Simulation summary

Crystal  Space group  System  Functional  Reflectance at 589 nm [%]  Refractive index at 589 nm  Extinction coefficient at 589 nm  Refractive index at 193 nm  Extinction coefficient at 193 nm
LaPt4Si  No. 65  using the LaNi4Si cell parameters  DFT-PBEsol  60.92  2.748  3.752  1.726  2.011
NbRh  No. 10  -  DFT-PBEsol  61.64  3.409  4.014  1.040  2.823